Simulation summary

formula, space group, functional, reflectance (450 nm) [%], reflectance (550 nm) [%], reflectance (633 nm) [%], reflectance (650 nm) [%]
ZrRu4Al3, #123, r2SCAN, 44, 35, 34, 35